Calculated properties

DFT-r2SCAN gives rhombohedral Al9 Mg5 (R3̄m) a Drude plasma frequency of 5.85 eV, a √⟨v_F²⟩ of 7.83 ×10⁵ m/s, a ρ0 × λ of 11.9 ×10⁻¹⁶ Ω m², a smallest principal plasma frequency of 5.55 eV, a maximum Drude plasma frequency of 5.99 eV and a ρλ product along the best axis of 11.5 ×10⁻¹⁶ Ω m².
r2SCAN+rVV10 predicts that trigonal Ag2 Br9 Cs3 Sr1 (P3̄m1) has a Drude plasma frequency of 0.98 eV, a √⟨v_F²⟩ of 2.15 ×10⁵ m/s, a ρ0 × λ of 121 ×10⁻¹⁶ Ω m², a smallest principal plasma frequency of 0.65 eV, a maximum Drude plasma frequency of 1.11 eV and a ρλ product along the best axis of 99.9 ×10⁻¹⁶ Ω m².
r2SCAN+rVV10 predicts that monoclinic As1 La4 S1 Te2 (P2/m) has a Drude plasma frequency of 2.87 eV, a √⟨v_F²⟩ of 4.71 ×10⁵ m/s, a ρ0 × λ of 29.9 ×10⁻¹⁶ Ω m², a smallest principal plasma frequency of 2.27 eV, a maximum Drude plasma frequency of 3.21 eV and a ρλ product along the best axis of 24.6 ×10⁻¹⁶ Ω m².
DFT-r2SCAN gives Pt5SnGe (P4/mmm) a Drude plasma frequency of 2.71 eV, a √⟨v_F²⟩ of 6.06 ×10⁵ m/s, a ρ0 × λ of 43.7 ×10⁻¹⁶ Ω m², a smallest principal plasma frequency of 2.64 eV, a maximum Drude plasma frequency of 2.84 eV and a ρλ product along the best axis of 42.8 ×10⁻¹⁶ Ω m².
DFT-r2SCAN predicts that SrCa6Mg5 (Cmmm) has a Drude plasma frequency of 3.18 eV, a √⟨v_F²⟩ of 4.07 ×10⁵ m/s, a ρ0 × λ of 21.7 ×10⁻¹⁶ Ω m², a smallest principal plasma frequency of 2.84 eV, a maximum Drude plasma frequency of 3.74 eV and a ρλ product along the best axis of 17.3 ×10⁻¹⁶ Ω m².
DFT-r2SCAN gives triclinic Cr1 Ni2 Se4 (P1̄) a Drude plasma frequency of 1.77 eV, a √⟨v_F²⟩ of 2.38 ×10⁵ m/s, a ρ0 × λ of 40.3 ×10⁻¹⁶ Ω m², a smallest principal plasma frequency of 1.28 eV, a maximum Drude plasma frequency of 2.03 eV and a ρλ product along the best axis of 30.5 ×10⁻¹⁶ Ω m².
DFT-r2SCAN predicts that LiSnS2 (R-3m) has a Drude plasma frequency of 3.54 eV, a √⟨v_F²⟩ of 5.14 ×10⁵ m/s, a ρ0 × λ of 20.4 ×10⁻¹⁶ Ω m², a smallest principal plasma frequency of 3.22 eV, a maximum Drude plasma frequency of 3.68 eV and a ρλ product along the best axis of 19.1 ×10⁻¹⁶ Ω m².
DFT-r2SCAN predicts that orthorhombic Cu6 Hf1 Sc5 (Cmmm) has a Drude plasma frequency of 4.14 eV, a √⟨v_F²⟩ of 4.27 ×10⁵ m/s, a ρ0 × λ of 12.9 ×10⁻¹⁶ Ω m², a smallest principal plasma frequency of 3.74 eV, a maximum Drude plasma frequency of 4.38 eV and a ρλ product along the best axis of 11.9 ×10⁻¹⁶ Ω m².
DFT-r2SCAN gives Mn2Pt8Zn (C2/m) a Drude plasma frequency of 2.82 eV, a √⟨v_F²⟩ of 2.46 ×10⁵ m/s, a ρ0 × λ of 19.2 ×10⁻¹⁶ Ω m², a smallest principal plasma frequency of 2.67 eV, a maximum Drude plasma frequency of 2.99 eV and a ρλ product along the best axis of 16.7 ×10⁻¹⁶ Ω m².
DFT-r2SCAN gives monoclinic Ba2 Pd2 Zn1 (C2/c) a Drude plasma frequency of 2.77 eV, a √⟨v_F²⟩ of 3.59 ×10⁵ m/s, a ρ0 × λ of 24.5 ×10⁻¹⁶ Ω m², a smallest principal plasma frequency of 2.17 eV, a maximum Drude plasma frequency of 3.11 eV and a ρλ product along the best axis of 19.7 ×10⁻¹⁶ Ω m².
DFT-r2SCAN predicts that RhIn4 (P4/mmm) has a Drude plasma frequency of 6.26 eV, a √⟨v_F²⟩ of 8.19 ×10⁵ m/s, a ρ0 × λ of 11.5 ×10⁻¹⁶ Ω m², a smallest principal plasma frequency of 6.09 eV, a maximum Drude plasma frequency of 6.35 eV and a ρλ product along the best axis of 11.2 ×10⁻¹⁶ Ω m².
DFT-r2SCAN predicts that Ag3As2Se4 (C2/c) has a Drude plasma frequency of 2.04 eV, a √⟨v_F²⟩ of 3.61 ×10⁵ m/s, a ρ0 × λ of 47.9 ×10⁻¹⁶ Ω m², a smallest principal plasma frequency of 0.62 eV, a maximum Drude plasma frequency of 3.15 eV and a ρλ product along the best axis of 21.5 ×10⁻¹⁶ Ω m².
DFT-r2SCAN predicts that tetragonal Co1 Ir4 V5 (P4/mmm) has a Drude plasma frequency of 5.06 eV, a √⟨v_F²⟩ of 3.70 ×10⁵ m/s, a ρ0 × λ of 8.06 ×10⁻¹⁶ Ω m², a smallest principal plasma frequency of 2.69 eV, a maximum Drude plasma frequency of 5.89 eV and a ρλ product along the best axis of 5.87 ×10⁻¹⁶ Ω m².
DFT-r2SCAN predicts that rhombohedral Mg2 Sr3 Zn7 (R3̄m) has a Drude plasma frequency of 4.53 eV, a √⟨v_F²⟩ of 6.33 ×10⁵ m/s, a ρ0 × λ of 16.1 ×10⁻¹⁶ Ω m², a smallest principal plasma frequency of 3.75 eV, a maximum Drude plasma frequency of 4.88 eV and a ρλ product along the best axis of 14.6 ×10⁻¹⁶ Ω m².
DFT-r2SCAN gives LaAu2InGe (P4/nmm) a Drude plasma frequency of 4.79 eV, a √⟨v_F²⟩ of 7.61 ×10⁵ m/s, a ρ0 × λ of 17.5 ×10⁻¹⁶ Ω m², a smallest principal plasma frequency of 4.61 eV, a maximum Drude plasma frequency of 4.87 eV and a ρλ product along the best axis of 16.4 ×10⁻¹⁶ Ω m².
DFT-r2SCAN gives tetragonal Ir2 Mg1 V1 (P4/mmm) a Drude plasma frequency of 6.03 eV, a √⟨v_F²⟩ of 5.83 ×10⁵ m/s, a ρ0 × λ of 8.73 ×10⁻¹⁶ Ω m², a smallest principal plasma frequency of 5.31 eV, a maximum Drude plasma frequency of 7.25 eV and a ρλ product along the best axis of 6.16 ×10⁻¹⁶ Ω m².
DFT-r2SCAN gives orthorhombic In5 Pt3 Sc2 (Cmc2₁) a Drude plasma frequency of 3.07 eV, a √⟨v_F²⟩ of 3.75 ×10⁵ m/s, a ρ0 × λ of 21.3 ×10⁻¹⁶ Ω m², a smallest principal plasma frequency of 1.97 eV, a maximum Drude plasma frequency of 4.22 eV and a ρλ product along the best axis of 12.0 ×10⁻¹⁶ Ω m².
DFT-r2SCAN gives tetragonal Ag1 Zn1 Zr2 (P4/mmm) a Drude plasma frequency of 4.78 eV, a √⟨v_F²⟩ of 4.63 ×10⁵ m/s, a ρ0 × λ of 10.9 ×10⁻¹⁶ Ω m², a smallest principal plasma frequency of 4.06 eV, a maximum Drude plasma frequency of 5.10 eV and a ρλ product along the best axis of 9.36 ×10⁻¹⁶ Ω m².
DFT-r2SCAN predicts that hexagonal Ni1 Sc3 Te2 Zr3 (P6̄2m) has a Drude plasma frequency of 1.81 eV, a √⟨v_F²⟩ of 2.00 ×10⁵ m/s, a ρ0 × λ of 35.7 ×10⁻¹⁶ Ω m², a smallest principal plasma frequency of 0.90 eV, a maximum Drude plasma frequency of 2.87 eV and a ρλ product along the best axis of 15.9 ×10⁻¹⁶ Ω m².
DFT-r2SCAN predicts that monoclinic Ag2 Y5 (C2/c) has a Drude plasma frequency of 1.40 eV, a √⟨v_F²⟩ of 1.74 ×10⁵ m/s, a ρ0 × λ of 46.7 ×10⁻¹⁶ Ω m², a smallest principal plasma frequency of 1.18 eV, a maximum Drude plasma frequency of 1.74 eV and a ρλ product along the best axis of 31.7 ×10⁻¹⁶ Ω m².
DFT-r2SCAN gives tetragonal Au1 Ni2 Sc2 (P4/mbm) a Drude plasma frequency of 4.04 eV, a √⟨v_F²⟩ of 3.69 ×10⁵ m/s, a ρ0 × λ of 12.2 ×10⁻¹⁶ Ω m², a smallest principal plasma frequency of 4.01 eV, a maximum Drude plasma frequency of 4.11 eV and a ρλ product along the best axis of 12.2 ×10⁻¹⁶ Ω m².
DFT-r2SCAN gives Mg2Co5SiB2 (P4/mbm) a Drude plasma frequency of 2.82 eV, a √⟨v_F²⟩ of 3.81 ×10⁵ m/s, a ρ0 × λ of 25.2 ×10⁻¹⁶ Ω m², a smallest principal plasma frequency of 2.36 eV, a maximum Drude plasma frequency of 3.57 eV and a ρλ product along the best axis of 15.7 ×10⁻¹⁶ Ω m².
DFT-r2SCAN predicts that tetragonal Cr3 N1 Pt1 (P4̄m2) has a Drude plasma frequency of 2.29 eV, a √⟨v_F²⟩ of 1.78 ×10⁵ m/s, a ρ0 × λ of 18.3 ×10⁻¹⁶ Ω m², a smallest principal plasma frequency of 1.56 eV, a maximum Drude plasma frequency of 2.58 eV and a ρλ product along the best axis of 14.9 ×10⁻¹⁶ Ω m².
DFT-r2SCAN gives tetragonal Pt1 Sr1 Zn6 (P4/mmm) a Drude plasma frequency of 5.69 eV, a √⟨v_F²⟩ of 7.24 ×10⁵ m/s, a ρ0 × λ of 11.6 ×10⁻¹⁶ Ω m², a smallest principal plasma frequency of 4.93 eV, a maximum Drude plasma frequency of 6.04 eV and a ρλ product along the best axis of 10.2 ×10⁻¹⁶ Ω m².